Cd2SSe (#26) | r²SCAN | unit-cell volume 216.7 Å³ | number of formula units Z 2
Al(CN2)F (#47) | r²SCAN | unit-cell volume (5 atoms) 55.05 Å³ | volume per atom 11.01 Å³
La2ZnPdO6 (#14) | r²SCAN | unit-cell volume 249.4 Å³ | number of formula units Z 2
Cs2MgC2O6 (R-3m) | HSE06 | unit-cell volume (hexagonal axes) 556.5 Å³ | number of atoms in the cell 33
MoGaAl (#63) | r²SCAN | unit-cell volume 180.0 Å³ | number of atoms in the cell 12
ScBi2SbSe6 (#8) | r²SCAN+D3(BJ) | unit-cell volume 548.0 Å³ | number of atoms in the cell 20
Ge2Sn (#129) | MACE-MPA-0 (machine-learned potential) | unit-cell volume (6 atoms) 136.6 Å³
ZrLi (#221) | SCAN | unit-cell volume (2 atoms) 37.89 Å³
MgCd2Zn3S6 (#8) | PBEsol | unit-cell volume (Z = 2) 516.0 Å³
MgAgLa4HgSn (#47) | LDA | unit-cell volume (Z = 1) 224.2 Å³
Y5Ge3 (#193) | r²SCAN+rVV10 | unit-cell volume (16 atoms) 398.6 Å³
BaAgSn (#187) | r²SCAN | unit-cell volume (Z = 1) 94.41 Å³
Ca4AgAu2Bi (#166) | r²SCAN | unit-cell volume (hexagonal axes, 24 atoms) 637.9 Å³ | volume per atom 26.58 Å³
HfMoFe4 (#186) | PBEsol (remark: doubtful) | unit-cell volume (Z = 2) 149.4 Å³ | volume per atom 12.45 Å³
KS3Br (R3m) | r²SCAN | unit-cell volume (hexagonal axes) 486.8 Å³ | number of atoms in the cell 15
MnCo2Sn3 (#65) | SevenNet-0 (machine-learned potential) | unit-cell volume 215.7 Å³ | number of formula units Z 2